First-principles data

Task: estimate the r²SCAN result for Ti$_{2}$Nb$_{4}$Ga$_{3}$C$_{3}$ [C2/c, #15].
Answer: Fermi-level DOS projected onto Ti 3d orbitals (per eV per Ti atom) 0.53, Fermi-level DOS projected onto Nb 4d orbitals (per eV per Nb atom) 0.53, Fermi-level DOS projected onto Ga 4s orbitals (per eV per Ga atom) 0.007, Fermi-level DOS projected onto Ga 4p orbitals (per eV per Ga atom) 0.15 and Fermi-level DOS projected onto C 2p orbitals (per eV per C atom) 0.056

Task: estimate the r²SCAN+rVV10 result for CoBi2 [C2/m].
Answer: Fermi-level DOS projected onto Co 3d orbitals (per eV per Co atom) 0.89, Fermi-level DOS projected onto Bi 6s orbitals (per eV per Bi atom) 0.028 and Fermi-level DOS projected onto Bi 6p orbitals (per eV per Bi atom) 0.33

Q: What does r²SCAN give for Ta7Nb9 [Pm-3m]?
A: The Fermi-level DOS projected onto Ta 5d orbitals (per eV per Ta atom) is 1.11 and the Fermi-level DOS projected onto Nb 4d orbitals (per eV per Nb atom) is 1.16.

Task: estimate the r²SCAN result for WCoP [Pnma].
Answer: Fermi-level DOS projected onto W 5d orbitals (per eV per W atom) 0.51, Fermi-level DOS projected onto Co 3d orbitals (per eV per Co atom) 0.50 and Fermi-level DOS projected onto P 3p orbitals (per eV per P atom) 0.057